DFT results

MACE-MPA-0 (machine-learned potential) run on LaIrCoO6 (space group P312) (remark: without LO-TO splitting) finished: highest phonon wavenumber at q = 0 (without LO–TO splitting) = 618 cm-1
HSEsol run on KBiSeTe (space group R3m) finished: calculated minimum vertical band gap = 1.953 eV
r2SCAN+U+rVV10 run on Cs3Cr2Br9 (space group P6_3/mmc), (10-11) surface plane, Br-terminated, with Cs beneath, from the bulk band edges finished: CBM depth below vacuum = 4.08 eV
r2SCAN + spin-orbit coupling run on KNi2S2 (space group I4/mmm) finished: spin part of the magnetisation = 0.36 T